DFT results

Ti2TaVC2 (Cm) by MS-PBEl => volume 13 Å³ per atom
Al$_2$La$_2$Y (No. 127) by r2SCAN => permittivity at 633 nm (ε1) -0.24, permittivity at 633 nm (ε2) 12
ordered Ti$_{0.75}$Zr$_{0.25}$O$_2$ (No. 121) by r2SCAN => volume 10 Å³ per atom
CdCuGaHgS$_4$ (No. 82) by PET-OMAD-S (machine-learned potential) => formation energy -0.5 eV per atom
SnY$_5$ (No. 65) by r2SCAN => bulk modulus 45 GPa
Al$_2$As$_2$GaInSb$_2$ (No. 6), biaxially strained by +1.5% in the (010) plane, cell otherwise fixed by MS0 => calculated smallest direct gap 0.289 eV
Rh5Zn6 (Immm) by r2SCAN => states at the Fermi level 0.51 per eV per atom
GaMg$_6$Sn$_2$ (No. 71) by r2SCAN => states at Fermi level with spin-orbit coupling 0.29 per eV per atom